Simulation summary

Calculations on orthorhombic GaS (Pnnm, no. 58) with DFT (r2SCAN) yield a volume of the conventional unit cell (8 atoms) of 182.7 Å³ and a volume per atom of 22.84 Å³.
Calculations on rhombohedral Ca2NF (R-3m, no. 166) with DFT (PBEsol) yield a volume of the conventional unit cell (hexagonal axes) of 180.6 Å³ and a number of formula units Z of 3.
Calculations on CdI2-type CoBr2 with optB88-vdW yield a cell volume of 72.45 Å³ and a number of formula units Z of 1.
Calculations on orthorhombic CO2 (Pbcn, no. 60) with HSE06+D3 (remark: doubtful: two programs disagree under rVV10) yield a conventional cell volume (Z = 4) of 185.5 Å³.
With r2SCAN+rVV10, we obtain for TiIrRhSn (I-4m2) a volume of the unit cell of 123.8 Å³, a number of atoms in the cell of 8 and a volume per atom of 15.47 Å³.
With PET-OMAD-S (machine-learned potential), we obtain for trigonal Mg2HgP2 (P3m1, no. 156) a volume of the conventional unit cell of 97.64 Å³, a number of formula units Z of 1 and a volume per atom of 19.53 Å³.
With PET-OMAD-S (machine-learned potential), we obtain for Zr2AlN (R-3m) a cell volume (hexagonal axes) of 193.0 Å³, a number of atoms in the cell of 12 and a volume per atom of 16.08 Å³.
With DFT (LDA), we obtain for monoclinic Sn2Te3 (C2/m, no. 12) a volume of the unit cell (Z = 2) of 304.9 Å³.
With DFT (PBE), we obtain for Cr4MnB2As (I4/mcm) a conventional cell volume of 333.4 Å³, a number of atoms in the cell of 32 and a volume per atom of 10.42 Å³.
With SevenNet-0 (machine-learned potential), we obtain for hexagonal Sr2LaAg6 (P6/mmm, no. 191) a cell volume of 237.8 Å³ and a number of formula units Z of 1.
With HSEsol, we obtain for Cs20RhAs3S16F8 (Amm2) a volume of the conventional unit cell (Z = 2) of 3373 Å³.
With DFT (r2SCAN), we obtain for Au2In (I4/mcm) a volume of the conventional unit cell (Z = 4) of 250.2 Å³.
Calculations on tetragonal Zn5GaSn (P4/mmm, no. 123) with DFT (r2SCAN) yield a volume of the unit cell of 124.1 Å³ and a number of atoms in the cell of 7.
With PBE+U, we obtain for tetragonal EuFe4Ge2 (P4_2/mnm, no. 136) a unit-cell volume of 221.1 Å³ and a number of formula units Z of 2.
With hybrid DFT (HSE06), we obtain for cubic ZnPd2In (Fm-3m, no. 225) a unit cell volume of 255.2 Å³ and a number of formula units Z of 4.
With DFT (r2SCAN), we obtain for triclinic Mg4Zn3HgAs4 (P1, no. 1) a cell volume V (12 atoms) of 252.2 Å³ and a volume per atom of 21.02 Å³.
With vdW-DF3-opt2, we obtain for Y2NiZnO6 (C2/m) a cell volume V of 216.8 Å³ and a number of formula units Z of 2.
Calculations on RbCrSe2O8 (P-3m1) with PBE+U yield a volume of the unit cell (Z = 1) of 214.1 Å³.
With DFT (PBE), we obtain for Ta3NbO10 (Amm2) a cell volume V (28 atoms) of 494.5 Å³.
With DFT (PBE), we obtain for monoclinic InAlPAs (Pm, no. 6) a unit-cell volume (8 atoms) of 199.3 Å³ and a volume per atom of 24.91 Å³.
With DFT (r2SCAN), we obtain for tetragonal FeGa3 (P4_2/mnm, no. 136) a conventional cell volume of 248.5 Å³ and a number of formula units Z of 4.
Calculations on trigonal TlSc8Se3S9 (P-3m1, no. 164) with DFT (r2SCAN) yield a cell volume V (Z = 1) of 521.6 Å³.
Calculations on cubic Rh3In3Sn4 (Im-3m, no. 229) with DFT (r2SCAN) yield a volume of the conventional unit cell of 832.8 Å³ and a number of atoms in the cell of 40.
With hybrid DFT (HSE06), we obtain for orthorhombic Be3AlPSe3 (Pmn2_1, no. 31) a cell volume (16 atoms) of 287.4 Å³ and a volume per atom of 17.96 Å³.